First-principles data

According to DFT (r2SCAN), SnPtBa₂ in Cmcm, #63 has a calculated band gap of 0.00 eV. According to r2SCAN+rVV10, AgTeSe in R3m, #160 has a calculated band gap of 0.00 eV. According to hybrid DFT (HSE06), IrMnCa₂O₆ in P2₁/c, #14 has a calculated band gap of 1.06 eV. At the hybrid DFT (HSE06) level, Ni5Al3 in Im-3m shows a calculated band gap of 0.00 eV. According to hybrid DFT (HSE06), Nb₃CaO₆ in Immm, #71 has a calculated band gap of 0.47 eV. According to r2SCAN0, Al₂Ga₂As₃Sb in Fmm2, #42 has a calculated band gap of 2.11 eV. According to DFT (PBEsol), Sn₂GeSi in Pmm2, #25 (-1.5% [010] uniaxial strain) has a calculated band gap of 0.00 eV. At the hybrid DFT (HSE06) level, Ca3MnCuO5 in Imm2 shows a calculated band gap of 0.00 eV. At the hybrid DFT (HSE06) level, NaInO2 in R-3m shows a calculated band gap of 3.59 eV. Experiment gives NaInO2 (R-3m) a band gap of 3.9 eV (powder). According to r2SCAN+rVV10, Cs4K3LiBr8 in R-3m has a calculated band gap of 4.69 eV. According to hybrid DFT (HSE06), CuK₂Te₂ in C2/m, #12 has a calculated band gap of 0.00 eV. At the r2SCAN+U level, CaPaMo2O8 in I-4 shows a calculated band gap of 0.95 eV. At the hybrid DFT (HSE06) level, C10H10Cl3MnN2O in P-1 shows a calculated band gap of 2.57 eV. According to HSEsol, GaAgSr in Imm2, #44 has a calculated band gap of 0.00 eV. At the r2SCAN+rVV10 level, UTlNaS₃ in P2₁/m, #11 shows a calculated band gap of 0.00 eV. At the hybrid DFT (HSE06) level, Ga₂Pu in P6/mmm, #191 (remark: doubtful: it relaxed to a cell whose proportions differ from the given one's by over 8%) shows a calculated band gap of 0.00 eV.